At the PBEsol, with HSE06's band energies level, orthorhombic MoO$_{3}$ (molybdic anhydride) (Ama2) (carriers: holes) shows a full-matrix-element hole mobility along the axis where it is largest of 13 cm2/V·s, a hole mobility weighted by the density-of-states effective mass to the power 3/2 of 80 cm2/V·s, a momentum relaxation time τ$_{m}$ for holes of 7 fs, a magnitude of the thermoelectric power α for hole doping of 10¹⁸ cm⁻³ within that model of 640 μV K⁻¹ and a valence-band DOS mass m*$_{DOS}$ based on HSE06 band energies of 4.85 m_0.